Si (P2221) by r2SCAN meta-GGA => shortest Si–Si distance 2.32 angstrom
CaIr2Ga9 (P6/mmm) by r2SCAN meta-GGA => ε$_{2}$ at 0.5 eV excluding the intraband (Drude) term 14, ε$_{2}$ at 0.75 eV excluding the intraband (Drude) term 15, ε$_{2}$ at 1 eV excluding the intraband (Drude) term 18, ε$_{2}$ at 1.25 eV excluding the intraband (Drude) term 22, ε$_{2}$ at 1.5 eV excluding the intraband (Drude) term 24, ε$_{2}$ at 2 eV excluding the intraband (Drude) term 36
Ga2 Ge1 Si1 Y2 (Amm2, #38) by r2SCAN meta-GGA => unsigned quadrupole coupling constant (QCC) of Ge 42.4 MHz, maximum germanium nuclear quadrupole resonance (NQR) frequency 6.51 MHz, electric field gradient (EFG) V$_{zz}$ at silicon nuclei 3.47 ×10²¹ V/m², EFG asymmetry parameter η at the Si site 0.79
Ga4 In1 Sr2 Zn3 (P-4m2, #115) by r2SCAN meta-GGA => ε$_{2}$ at 0.5 eV excluding the intraband (Drude) term 37, ε$_{2}$ at 0.75 eV excluding the intraband (Drude) term 23, ε$_{2}$ at 1 eV excluding the intraband (Drude) term 15, ε$_{2}$ at 1.25 eV excluding the intraband (Drude) term 13, ε$_{2}$ at 1.5 eV excluding the intraband (Drude) term 20, ε$_{2}$ at 2 eV excluding the intraband (Drude) term 20
cubic ZnAl$_{2}$O$_{4}$(110)/orthorhombic ZrGeTe$_{4}$(010) interface by r2SCAN+rVV10 => ideal work of separation (W$_{sep}$) 0.53 J m-2, shortest nearest-neighbour distance across the interface 2.28 angstrom, dipole-induced potential shift at the interface 0.57 eV
Co3 Mn4 Ni1 (Amm2, #38) by DFT (PBEsol) => bulk modulus B$_{0}$ 299 GPa
Al1 Ir3 Ta1 (Cmcm, #63) by r2SCAN+SOC => average volume per atom 14.9 Å3/atom
manganese silicon nitride (MnSiN$_{2}$) (Pna2$_{1}$, #33), transition: Néel by HSE06 fit to orders => T_N^MF (HSE06, energy mapping) 756 K, Curie-Weiss temperature from HSE06 energy mapping -942 K, spin-wave bandwidth (HSE06, total-energy mapping) 80 meV, spin-wave velocity v$_{sw}$ from exchange constants fitted to magnetic orders in HSE06 25.8 km/s